crystal	symmetry	case	theory	remark	result
Pb2ZrTiO6(100) [perovskite (110)] deposited on Si(100)	-	-	r2SCAN+rVV10	-	shortest film–substrate distance 1.66 Å
Ca2Pt3Ge5	Cmc2_1, #36	-	r2SCAN	-	Pt–Ge nearest-neighbor distance 2.47 Å; Ca–Pt nearest-neighbor distance 2.85 Å; Ca–Ge nearest-neighbor distance 2.94 Å
MoCu	P4/mmm, #123	-	r2SCAN	-	θ_D^el 334.5 K
ordered TlTe0.5S1.5	Pnma, #62	at 300 kelvin	r2SCAN+rVV10	-	lattice thermal conductivity κ_L in the a direction 0.57 W m-1 K-1; lattice thermal conductivity κ_l in the b direction 0.57 W m-1 K-1; κ_L,c 0.67 W m-1 K-1
RbPuF4	Pnma, #62	-	r2SCAN+U	-	Pu–F nearest-neighbor distance 2.29 Å; Rb–F nearest-neighbor distance 2.71 Å
LaTi2Rh2	I4/mmm	-	r2SCAN	-	imaginary part of the dielectric constant due to interband transitions at 0.5 eV 56; imaginary part of the dielectric constant due to interband transitions at 0.75 eV 33; imaginary part of the dielectric constant due to interband transitions at 1 eV 27; imaginary part of the dielectric constant due to interband transitions at 1.25 eV 30; imaginary part of the dielectric constant due to interband transitions at 1.5 eV 29; imaginary part of the dielectric constant due to interband transitions at 2 eV 22
C28H22Cl2CuN6O2S2	P-1, #2	-	r2SCAN+rVV10	-	mean Cu Bader volume 12.9 Å³; mean C Bader volume 9.7 Å³; mean O Bader volume 16.1 Å³; mean N Bader volume 12.8 Å³; mean H Bader volume 6.4 Å³; mean S Bader volume 20.5 Å³
Mg6SiO8	Fm-3m, #225	-	r2SCAN	-	average on-site force constant of Mg 201 N/m; average on-site force constant of Si 467 N/m; average on-site force constant of O 243 N/m
YSc3C2Te2	P3m1, #156	-	r2SCAN	-	mean atomic volume 19.3 A^3/atom
Ca2AlGeP	P2_1/m, #11	-	r2SCAN	-	b-axis electron effective mass 0.14 m_e; electron effective mass m_e* at 5° from the (001) normal 0.42 m_e; effective mass m_n* for electrons 5° away from the a axis 1.1 m_e
Na(H2S)(SeH)	C2/m, #12	-	r2SCAN+rVV10	-	electron DOS effective mass 0.44 m_e; effective density of states for electrons at room temperature 7.3e+18 cm⁻³; energy of the next conduction band above the lowest one 0.83 eV; hole eff. mass 6.5 m_e; hole density-of-states effective mass 15 m_e; effective density of states in the valence band at room temperature 1.4e+21 cm⁻³
Au8Sn	I4/mmm, #139	lattice fixed to that of Pt8Sn	HSE03	doubtful	density of states within about 0.2 eV of the Fermi energy 0.218 states/eV per atom
CdZnTe2(100) [zincblende (110)] deposited on GaSb(110)	-	-	r2SCAN+rVV10	-	interfacial separation energy per unit area 1.04 J m-2; shortest cross-interface distance d_min 2.60 Å; interface dipole 0.09 eV
Ga3O3(PO4)	R3m	electrons	HSE06 + spin-orbit coupling	-	thermoelectric power at room temperature and a carrier density of 1e+18 cm⁻³ -362 μV/K; thermoelectric power at room temperature and a carrier density of 1e+19 cm⁻³ -176 μV/K; thermoelectric power at room temperature and a carrier density of 1e+20 cm⁻³ -51 μV/K
Mg4In5Bi	Pmmm, #47	-	r2SCAN	-	ρ × λ (worst axis) 12.2 ×10⁻¹⁶ Ω m²
Ca7Hf(BO3)6	R-3, #148	-	derived from the RPA on formation and cohesion (on r2SCAN's orbitals)	-	ΔE_f per O atom (RPA) -5.63 eV
CsAgHfTe3	P2_1/m, #11	V_Cs	r2SCAN+rVV10 with HSE06 band edges	-	acceptor level (0/-) above E_v 0.03 eV; acceptor level (0/-) below E_c 0.74 eV
Co3PdGe4	C2/m	-	PBEsol	without LO-TO splitting	highest optical phonon frequency at Γ 325 cm^-1
Al5GeP4	I-4m2, #119	-	PBEsol	-	B_0 79 GPa
aragonite CaCO3	Pnma	O vacancy, site 8d at 0.09 0.03 0.82	r2SCAN with HSE06 band edges	-	0–0 transition energy for electron capture starting from charge state +1 3.75 eV; structural relaxation energy after a defect of charge +1 captures an electron 1.94 eV; mean phonon energy of the q → q − 1 electron-capture transition with q = +1 103 meV; lower bound to the Huang-Rhys S factor for electron capture at a centre in charge state +1 18.8; classical barrier for nonradiative electron capture in the +1 charge state 0.42 eV; peak photon energy emitted if electron capture by the +1 charge state is radiative 1.81 eV
Sc4Mg5Hf	P4/mmm	-	r2SCAN	-	ρ × λ (worst axis) 25.9 ×10⁻¹⁶ Ω m²
BaAl4Sb2O12	I4/m, #87	at 600 kelvin	r2SCAN	-	a-axis lattice thermal conductivity of a single 100 nm grain 2.9 W m-1 K-1; lattice contribution to the thermal conductivity along b within one grain of size 100 nm 2.9 W m-1 K-1; intragranular κ_lat along the c axis (grain size 100 nm) 4.0 W m-1 K-1
Mn(SCN)2	C2/m	-	r2SCAN+rVV10	-	Pugh ratio (K/G) 1.99; longitudinal elastic wave velocity (v_l) 4.02 km/s; transverse speed of sound 2.21 km/s; average sound speed v_avg 2.46 km/s; Debye temperature 283 K; minimum lattice thermal conductivity 0.70 W m-1 K-1
PdPt3	I4/mmm, #139	lattice fixed to that of PdCu3	r2SCAN	-	mean nearest-neighbour distance 2.585 Å; average Pt-site bond length (12 nearest neighbors) 2.598 Å